Computed values

compound & symmetry & system & method & result \\
\hline
AuRh7 & Fm-3m & - & HSE06 & DOS within ~0.2 eV of E$_{F}$ 1.077 states/eV per atom \\
Sr$_{6}$Bi$_{2}$SbN & P2$_{1}$/c, no. 14 & - & r2SCAN+rVV10 & hole effective mass perpendicular to the ab plane 1.1 m_e; hole effective mass along b 2.2 m_e; effective hole mass parallel to a 3.2 m_e \\
Pd$_{2}$PtSn & P4/mmm, no. 123 & -3% (001) biaxial strain & r2SCAN & lattice constant a 3.871 Å; c-axis lattice parameter 4.186 Å; volumetric mass density 13.94 g cm⁻³; avg. NN distance r$_{NN}$ 2.737 Å; minimum distance from Pd to its nearest neighbors 2.737 Å; maximum first-shell bond length around palladium 2.851 Å \\
HfTiSeTe3 & Pm & - & HSE06+D3(BJ) & theoretical band gap E$_{g}$ 0.0 eV \\
ordered Ga$_{0.5}$Al$_{0.5}$Sb & P$\bar{4}$m2, no. 115 & (001)-oriented surface, outermost layer a half-occupied layer of Ga, subsurface Sb, from the bulk band edges & HSE06 & surface ionization potential (IP) 4.8 eV \\
SrMg22Zn6 & Fm-3m & - & r2SCAN & ratio of absorption cross-section to particle volume for a small sphere suspended in water at wavelengths of 400 to 700 nm 9.4 μm²/μm³; ratio of absorption cross-section to particle volume for a small sphere suspended in water at wavelengths of 700 to 1350 nm 2.3 μm²/μm³ \\
film of Pd (001) on polar orthorhombic hafnia-type HfO$_{2}$ (110) & - & - & r2SCAN+rVV10 with HSE06 band edges & n-type SBH 3.49 eV \\
Cu$_{5}$P & C2/m, no. 12 & - & r2SCAN & optical reflectivity R at 450 nm 58 %; optical reflectivity R at 550 nm 65 %; optical reflectivity R at 633 nm 68 %; optical reflectivity R at 650 nm 68 % \\
Cs2SbBr5 & I4mm & - & r2SCAN+rVV10 & Cs 5p electron count per atom (filled states) 6.0; centre of gravity of the occupied Cs 5p states with respect to the top of the valence band -7.08 eV; Sb 5s electron count per atom (filled states) 1.9; centre of gravity of the occupied Sb 5s states with respect to the top of the valence band -7.66 eV; Sb 5p electron count per atom (filled states) 2.3; Br 4p electron count per atom (filled states) 5.5 \\
Co$_{9}$Al$_{2}$Ga & Immm, no. 71 & - & PBEsol+DMFT & theoretical band gap E$_{g}$ 0.0 eV \\
monoclinic HoRbGeS3 & P2_1/m, monoclinic & - & r2SCAN+rVV10 & m$_{e}$* along b 0.18 m_e; electron effective mass at 13° from the a axis 5.0 m_e; electron effective mass along a direction 13° from the reciprocal axis c* 19 m_e \\
SbSCl$_{9}$ & C2/m, no. 12 & - & r2SCAN+rVV10 shifted to the HSE06 gap & refractive index n (λ → ∞) 1.89; electronic dielectric constant 3.59; refractive index at 589 nm 1.96; birefringence in the long-wavelength limit 0.129; refractive-index anisotropy at 589 nm 0.151; Abbe's number 16 \\